Calculated properties

We ran r2SCAN on Sr5Ti2N6 (strontium titanium nitride) (P-1) and found that its minimum titanium–nitrogen bond distance d_min is 1.86 angstrom and its minimum strontium–nitrogen bond distance d_min is 2.44 angstrom.
We ran r2SCAN+rVV10 on Tl4SeIF (P21/m) and found that its minimum thallium–fluorine bond distance d_min is 2.45 angstrom, its minimum thallium–selenium bond distance d_min is 2.94 angstrom and its minimum thallium–iodine bond distance d_min is 3.48 angstrom.
When NaHoNiWO6 (P21) is calculated with r2SCAN+U, the minimum tungsten–oxygen bond distance d_min is 1.81 angstrom, the minimum nickel–oxygen bond distance d_min is 2.05 angstrom, the minimum holmium–oxygen bond distance d_min is 2.23 angstrom and the minimum sodium–oxygen bond distance d_min is 2.28 angstrom.
We ran r2SCAN+rVV10 on Bi2MgTe4 (bismuth magnesium telluride) (R-3m) and found that its minimum magnesium–tellurium bond distance d_min is 2.98 angstrom and its minimum bismuth–tellurium bond distance d_min is 3.04 angstrom.
We ran r2SCAN on Pd4CuSn intermetallic (C2/m) and found that its minimum palladium–copper bond distance d_min is 2.71 angstrom, its smallest palladium–palladium separation d_min is 2.74 angstrom and its minimum palladium–tin bond distance d_min is 2.74 angstrom.
When Lu3HgN (Pm-3m) is calculated with r2SCAN, the minimum lutetium–nitrogen bond distance d_min is 2.32 angstrom and the minimum lutetium–mercury bond distance d_min is 3.28 angstrom.
When Cr2Ru3Rh4 intermetallic (P-1) is calculated with r2SCAN, the minimum chromium–ruthenium bond distance d_min is 2.59 angstrom, the minimum chromium–rhodium bond distance d_min is 2.60 angstrom, the smallest ruthenium–ruthenium separation d_min is 2.61 angstrom and the minimum ruthenium–rhodium bond distance d_min is 2.63 angstrom.
When Ca3EuMn2O8 (P4mm) is calculated with r2SCAN+U, the minimum manganese–oxygen bond distance d_min is 1.88 angstrom, the minimum calcium–oxygen bond distance d_min is 2.23 angstrom and the minimum europium–oxygen bond distance d_min is 2.26 angstrom.
When Cs3BeF5 (cesium beryllium fluoride) (I4/mcm) is calculated with r2SCAN, the minimum beryllium–fluorine bond distance d_min is 1.56 angstrom and the minimum cesium–fluorine bond distance d_min is 2.91 angstrom.
We ran r2SCAN on LuTaO4 (I41/a) and found that its minimum tantalum–oxygen bond distance d_min is 1.88 angstrom and its minimum lutetium–oxygen bond distance d_min is 2.29 angstrom.
When Mg4Pd5Cu intermetallic (P4/mmm) is calculated with r2SCAN, the minimum palladium–copper bond distance d_min is 2.63 angstrom and the minimum magnesium–palladium bond distance d_min is 2.69 angstrom.
We ran r2SCAN+U+rVV10 on Cs3TlFe2Cl8 (cesium thallium iron chloride) (C2) and found that its minimum iron–chlorine bond distance d_min is 2.28 angstrom, its minimum thallium–chlorine bond distance d_min is 3.02 angstrom and its minimum cesium–chlorine bond distance d_min is 3.41 angstrom.
We ran r2SCAN on Ti4In3 intermetallic (P6/mmm) and found that its smallest titanium–titanium separation d_min is 2.29 angstrom, its smallest indium–indium separation d_min is 2.76 angstrom and its minimum titanium–indium bond distance d_min is 2.99 angstrom.
We ran r2SCAN on MgAg3Zn intermetallic (C2/c) and found that its minimum silver–zinc bond distance d_min is 2.77 angstrom and its minimum magnesium–silver bond distance d_min is 2.80 angstrom.
When MgZn2In intermetallic (Amm2) is calculated with r2SCAN, the smallest zinc–zinc separation d_min is 2.54 angstrom, the minimum zinc–indium bond distance d_min is 2.75 angstrom and the minimum magnesium–zinc bond distance d_min is 2.79 angstrom.
When D019 MoCo3 is calculated with r2SCAN, the smallest cobalt–cobalt separation d_min is 2.48 angstrom and the minimum molybdenum–cobalt bond distance d_min is 2.54 angstrom.
We ran r2SCAN+rVV10 on C4H8N4O2 (P-1) and found that its minimum hydrogen–oxygen bond distance d_min is 0.98 angstrom, its minimum hydrogen–nitrogen bond distance d_min is 1.01 angstrom, its minimum carbon–hydrogen bond distance d_min is 1.08 angstrom, its minimum carbon–oxygen bond distance d_min is 1.28 angstrom and its minimum carbon–nitrogen bond distance d_min is 1.32 angstrom.
We ran r2SCAN+rVV10 on Rb2KCu2Br7 (rubidium potassium copper bromide) (I4/mmm) and found that its minimum copper–bromine bond distance d_min is 2.53 angstrom, its minimum rubidium–bromine bond distance d_min is 3.40 angstrom and its minimum potassium–bromine bond distance d_min is 3.50 angstrom.
We ran r2SCAN on Sr4AgGa3 intermetallic (Pmm2) and found that its minimum silver–gallium bond distance d_min is 2.62 angstrom, its smallest gallium–gallium separation d_min is 2.64 angstrom, its minimum strontium–gallium bond distance d_min is 3.33 angstrom and its minimum strontium–silver bond distance d_min is 3.36 angstrom.
We ran r2SCAN+U on Li3PuO4 (lithium plutonium oxide) (I4/mmm) and found that its minimum plutonium–oxygen bond distance d_min is 1.96 angstrom and its minimum lithium–oxygen bond distance d_min is 2.07 angstrom.
When ZrSn(PO4)2 (C2/m) is calculated with r2SCAN, the minimum phosphorus–oxygen bond distance d_min is 1.50 angstrom, the minimum zirconium–oxygen bond distance d_min is 2.03 angstrom and the minimum tin–oxygen bond distance d_min is 2.46 angstrom.
We ran r2SCAN on Nd3PuN4 (P2/c) and found that its minimum plutonium–nitrogen bond distance d_min is 2.44 angstrom and its minimum neodymium–nitrogen bond distance d_min is 2.53 angstrom.
We ran r2SCAN+rVV10 on Cs2AuI6Br (I4/mmm) and found that its minimum gold–iodine bond distance d_min is 2.66 angstrom, its minimum iodine–bromine bond distance d_min is 2.77 angstrom and its minimum cesium–iodine bond distance d_min is 4.24 angstrom.
When Y3Co6Ga2 intermetallic (Im-3m) is calculated with r2SCAN, the minimum cobalt–gallium bond distance d_min is 2.48 angstrom and the minimum yttrium–cobalt bond distance d_min is 2.79 angstrom.
When Sr11CaSb9 (Iba2) is calculated with r2SCAN+rVV10, the smallest antimony–antimony separation d_min is 2.87 angstrom, the minimum calcium–antimony bond distance d_min is 3.09 angstrom and the minimum strontium–antimony bond distance d_min is 3.17 angstrom.
We ran r2SCAN+rVV10 on C4H4Li2O6 (C2) and found that its minimum hydrogen–oxygen bond distance d_min is 0.99 angstrom, its minimum hydrogen–carbon bond distance d_min is 1.09 angstrom, its minimum carbon–oxygen bond distance d_min is 1.26 angstrom and its minimum lithium–oxygen bond distance d_min is 1.88 angstrom.
We ran r2SCAN+rVV10 on LiZnI3 (P-1) and found that its minimum zinc–iodine bond distance d_min is 2.53 angstrom and its minimum lithium–iodine bond distance d_min is 2.67 angstrom.
When NaCa3SbO6 (R-3c) is calculated with r2SCAN, the minimum antimony–oxygen bond distance d_min is 1.99 angstrom, the minimum calcium–oxygen bond distance d_min is 2.35 angstrom and the minimum sodium–oxygen bond distance d_min is 2.35 angstrom.
We ran r2SCAN+rVV10 on Ba2HI2F (P-4m2) and found that its minimum barium–fluorine bond distance d_min is 2.69 angstrom, its minimum barium–hydrogen bond distance d_min is 2.69 angstrom and its minimum hydrogen–iodine bond distance d_min is 3.54 angstrom.
When AgCrNpO6 (silver chromium neptunium oxide) (P-31c) is calculated with r2SCAN, the minimum chromium–oxygen bond distance d_min is 1.89 angstrom, the minimum neptunium–oxygen bond distance d_min is 2.05 angstrom and the minimum silver–oxygen bond distance d_min is 2.33 angstrom.
When Nb9O21(PO4) (C2) is calculated with r2SCAN, the minimum phosphorus–oxygen bond distance d_min is 1.54 angstrom and the minimum niobium–oxygen bond distance d_min is 1.78 angstrom.
When Na2PdS2 (sodium palladium sulfide) (Cmc21) is calculated with r2SCAN, the minimum palladium–sulfur bond distance d_min is 2.36 angstrom and the minimum sodium–sulfur bond distance d_min is 2.81 angstrom.